Simulation summary

Cu4Au3 [Immm, no. 71]; r2SCAN; cell volume V (Z = 2): 197.7 Å³; volume per atom: 14.12 Å³
Ba7Bi3O2 [I4/mmm, no. 139]; r2SCAN+rVV10; cell volume V (Z = 2): 835.0 Å³; volume per atom: 34.79 Å³
Ca2AuAl7 [P4mm, no. 99]; PBEsol; cell volume V: 201.7 Å³; number of atoms in the cell: 10
YMg3Sn6 [P21/m, no. 11]; r2SCAN; cell volume V: 508.6 Å³; number of atoms in the cell: 20
Ba3CoO5 [I4/mcm, no. 140]; HSE06; cell volume V (Z = 4): 617.8 Å³
ZrPtIn [P-62m]; SOGGA; cell volume V (9 atoms): 170.7 Å³
cubic CdO2; mBEEF; cell volume V (12 atoms): 155.8 Å³
CsB3S5 [P1, no. 1]; PBEsol; cell volume V (9 atoms): 207.3 Å³